Simulation summary

At the BEEF-vdW level, Sc2SbBi [P63/mmc] (+0.5% biaxial strain in the (0001) plane) shows a DOS within ~0.2 eV of EF of 0.232 states/eV per atom, a ΔE vs. the undeformed cell of 0.365 meV/atom and a half-trace of the in-plane stress tensor (compression negative) of 0.435 GPa.

At the LDA (VWN) level, cubic CHfN₃Zr₃ [#221] shows a DOS within ~0.2 eV of EF of 0.283 states/eV per atom.

At the r2SCAN level, AlB2-type ZrB2 [P6/mmm] shows a DOS within ~0.2 eV of EF of 0.102 states/eV per atom.

According to HISS, monoclinic MnNi₆ [#12] has a DOS within ~0.2 eV of EF of 0.234 states/eV per atom, a spin polarization near the Fermi level of -24.14 % and a largest atomic spin magnetic moment of 4.059 μB.

At the PBEsol level, the (11-20) surface of MgIn6Sn2 [P-3m1] (5.2 Å film) (remark: doubtful) shows a DOS within ~0.2 eV of EF of 0.514 states/eV per atom.

At the HSE06 level, the (11-20) surface of NiAl5 [P-3m1] (5.6 Å film) shows a DOS within ~0.2 eV of EF of 0.322 states/eV per atom.

According to MS-PBEl, trigonal Pt₃S₃SeTe₂ [#156] has a DOS within ~0.2 eV of EF of 0.326 states/eV per atom.

According to HISS, cubic AuFe₄Nb [#216] (fixed ZrFe₄Au cell) has a DOS within ~0.2 eV of EF of 0.371 states/eV per atom, a spin polarization near the Fermi level of 8.87 % and a largest atomic spin magnetic moment of 3.208 μB.

According to PBEsol, orthorhombic IrRu₃ [#47] has a DOS within ~0.2 eV of EF of 0.936 states/eV per atom, an average electron speed at the Fermi level of 5.808 10⁵ m/s, an orientationally averaged unscreened plasma frequency of 9.660 eV and a directionally averaged resistivity–mean free path product of 4.002 10⁻¹⁶ Ω m².

At the TASK level, tetragonal BaLaO₆Ti₂ [#123] shows a DOS within ~0.2 eV of EF of 0.279 states/eV per atom.

According to WC, tetragonal GaMg₄Sn₅ [#123] has a DOS within ~0.2 eV of EF of 0.415 states/eV per atom.

At the GFN1-xTB (tight binding) level, orthorhombic CGeSi₅Sn [#25] ([001]–[010] shear strain: +2.25%) shows a DOS within ~0.2 eV of EF of 0.099 states/eV per atom, a ΔE vs. the undeformed cell of 1.487 meV/atom and a shear stress σs of 1.037 GPa.